Computed values

Q: What does r2SCAN+rVV10 give for C16H6CoN10 [P2_1/c]?
A: The modulus of rigidity (G) is 8.7 GPa, the Young modulus is 22.3 GPa, the Poisson ratio is 0.28, the theoretical density is 1.62 g/cm3, the bulk modulus is 11.9 GPa and the universal elastic anisotropy (AU) is 3.9.